MACE-MPA-0 (machine-learned potential) run on Cu7Sn (#225) finished: lowest zone-center optical phonon frequency (negative if imaginary) = 79.41 cm^-1
PBEsol run on Ag2MgSiO4 (#82) finished: calculated band gap = 0.6 eV
r2SCAN with HSE06 band edges run on Pr2(HPO3)3·H2O (#14), C on the O site, 4e site (0.34, 0.12, 0.8) finished: E_ZPL (hole capture, initial charge -2) = 4.14 eV, reorganisation energy λ for hole capture by a centre of charge -2 = 1.82 eV, average phonon energy for hole capture in charge state -2 = 62 meV, classical barrier for nonradiative hole capture in charge state -2 = 0.74 eV, Eem (radiative h⁺ capture, initial charge -2) = 2.32 eV, FWHM at 300 K of the luminescence from hole capture by a centre of charge -2 = 0.87 eV
DD-r2SCANH with spin-orbit coupling run on Cs2ReN3 (#9) finished: calculated band gap = 3.5 eV
r2SCAN run on CsRb2OsO4 (#119) finished: electron effective mass m* = 8.30 m_0
r2SCAN run on RuSn2(100) slab (#140), 15.9 Å thick layer finished: mean nearest-neighbour distance = 2.712 Å, film thickness measured between the outermost atomic centers = 14.95 Å, shortest interatomic distance = 2.620 Å
r2SCAN+rVV10 with HSE06 band edges run on Na(100) (Im-3m)/AcOCl(001) (P4/nmm) interface (remark: this method failed a lab check: a barrier's change between two metals on one substrate) finished: n-type barrier height = 0.43 eV, p-type barrier height = 5.26 eV
r2SCAN run on La9In4C (#87) finished: net spin moment = 0.0 Bohr magnetons per atom
r2SCAN run on AgZn7Ga4 (#164) finished: Drude plasma energy ħΩ_p = 8.33 eV, root-mean-square Fermi velocity = 12.2 ×10⁵ m/s, bulk resistivity × electron mean free path = 9.20 ×10⁻¹⁶ Ω m², smallest intraband plasma frequency = 6.27 eV, ωp,max = 9.19 eV, product of resistivity and electron mean free path along the most favourable axis = 7.70 ×10⁻¹⁶ Ω m²
r2SCAN run on Li2ZrF6 (dilithium hexafluorozirconate) (#15) finished: strongest IR peak position = 237 cm^-1, infrared intensity IIR of the strongest IR-active phonon = 536 km/mol, total IR intensity = 3361 km/mol, highest infrared-active longitudinal optical mode frequency = 684 cm^-1
HSE06 run on KYbSe2 (potassium ytterbium selenide) (#166) finished: calculated band gap = 1.6 eV
r2SCAN run on Ni3Sn4 (C2/m), (510) surface, no spin finished: surface energy = 1.1 J/m^2
HSE06 with spin–orbit coupling run on Ge4TeSe3 (#160), electrons as charge carriers finished: peak τ-scaled power factor σS²/τ at 300 K = 6.9 ×10¹⁰ W/(m K² s), peak τ-scaled power factor σS²/τ at 600 K = 22 ×10¹⁰ W/(m K² s), peak τ-scaled power factor σS²/τ at 900 K = 48 ×10¹⁰ W/(m K² s)
HSE06 run on CsNaSiH6 (#149) finished: calculated band gap = 3.0 eV
r2SCAN run on CaYPd5Ge2 (#123) finished: mean imaginary dielectric constant ε₂ due to interband transitions at wavelengths of 800 to 2500 nm = 33
r2SCAN run on CrCoSi (Pnma) finished: E above hull = 0.0 meV/atom, cohesive energy Ec = 4.68 eV per atom, density = 6.43 g/cm^3
PBEsol run on CoNi2Si6 (#164) finished: ρ(300 K) = 8 μΩ cm
GLLB-SC run on Na2BeGeSe3S (#1), -1.5% (001) biaxial strain finished: calculated band gap = 3.6 eV
r2SCAN run on Bi3PtGe2O11 (#7) finished: calculated band gap = 0.0 eV
r2SCAN+rVV10 run on Cs2AuVS4 (#70) finished: electron DOS effective mass = 3.3 m_0, 300 K effective density of conduction-band states NC = 1.5e+20 cm⁻³, E_CB2 − E_CB1 = 0.01 eV, hole effective mass mp* = 1.6 m_0, density-of-states mass md* for holes = 2.6 m_0, valence-band effective DOS at 300 K = 1e+20 cm⁻³
r2SCAN run on Sc4CoRh2Ga (#166) finished: n(Sc 3d) per atom summed over filled states = 1.8, DOS-weighted average of E − EF over occupied Sc 3d states = -2.18 eV, n(Co 3d) per atom summed over filled states = 7.8, DOS-weighted average of E − EF over occupied Co 3d states = -2.07 eV, n(Rh 4d) per atom summed over filled states = 8.4, DOS-weighted average of E − EF over occupied Rh 4d states = -2.80 eV
PBEsol+DMFT run on YCoAl2 (Cmcm), +0.5% uniaxial strain along [100] finished: largest persistent d-electron local moment in the paramagnet = 0.149 Bohr magnetons, largest unscreened (instantaneous) d-shell local moment = 1.368 Bohr magnetons, effective mass enhancement = 1.159
r2SCAN+rVV10 run on Ba8As2P3 (#65) finished: Drude plasma energy ħΩ_p = 1.03 eV, root-mean-square Fermi velocity = 2.83 ×10⁵ m/s, bulk resistivity × electron mean free path = 142 ×10⁻¹⁶ Ω m², smallest intraband plasma frequency = 0.90 eV, ωp,max = 1.10 eV, product of resistivity and electron mean free path along the most favourable axis = 124 ×10⁻¹⁶ Ω m²
r2SCAN+rVV10 and r2SCAN run on sphalerite zinc telluride finished: αe = 0.238, electron-polaron binding energy Eb = 6.1 meV, e⁻ polaron eff. mass = 0.12 m_0, Fröhlich coupling constant α for holes = 0.495, polaron binding energy Ep (holes) = 13 meV, h⁺ polaron eff. mass = 0.56 m_0
r2SCAN+rVV10 run on CdGe7Te8 (#160) finished: density = 6.26 g/cm^3, energy relative to competing phases = 40 meV/atom, cohesive energy Ec = 3.20 eV per atom
PBEsol+DMFT at 600 K with a fixed double counting, paramagnetic run on TmFePt6 (#123), double counting: fixed, bands: pbesol, kelvin: 600 (remark: 4f levels left out; 4f moments left out) finished: DMFT spectral gap in the paramagnetic state = 0.0 eV, largest PM-state long-lived site magnetic moment along one axis calculated with DMFT = 3.00 Bohr magnetons, largest unscreened (instantaneous) local moment along one axis within DMFT = 3.14 Bohr magnetons
r2SCAN run on NbPtAl (#63) finished: mean atomic volume = 16 Å^3/atom
PBEsol run on TiV2W (Immm) finished: density of electronic states g(E) within roughly 0.2 eV on either side of the Fermi level = 1.353 states/eV per atom, Fermi-surface average of vF = 3.188 10⁵ m/s
r2SCAN run on La4RhPt (#11) finished: Im ε_inter at ħω = 0.5 eV = 85, Im ε_inter at ħω = 0.75 eV = 57, Im ε_inter at ħω = 1 eV = 38, Im ε_inter at ħω = 1.25 eV = 31, Im ε_inter at ħω = 1.5 eV = 23, Im ε_inter at ħω = 2 eV = 14
r2SCAN run on In2S3 (diindium trisulfide) (#70), temperature: 300 finished: largest eigenvalue of κ_lat (r2SCAN, phonon BTE, T = 300 K) = 1.43 W/(m·K), average lattice thermal conductivity κL at 300 K without isotope scattering (Boltzmann transport equation, r2SCAN) = 1.18 W/(m·K), τ_4ph⁻¹/τ_tot⁻¹ for heat-carrying modes (r2SCAN-BTE, T = 300 K) = 10.0 %, κ-weighted median phonon MFP (r2SCAN, BTE, 300 K) = 21.4 nm, r2SCAN phonon thermal conductivity in the a direction at 300 K from Boltzmann transport theory = 1.43 W/(m·K), BTE-calculated b-direction phonon thermal conductivity κph at 300 K in r2SCAN = 1.13 W/(m·K)
r2SCAN run on Mg5Pt2AgIn2 (#127) finished: reflectance at 450 nm = 74 %, reflectance at 550 nm = 79 %, reflectance at 633 nm = 82 %, reflectance at 650 nm = 82 %
LDA+U run on Sr2AlTaO6 (strontium aluminum tantalate) (#87) finished: electron effective mass m* = 0.76 m_0